Within optB88-vdW, FeRu₅Si₄ [P4/mmm] (remark: not the ground state) is found to have a net magnetic moment μ of 0.37 μB per atom.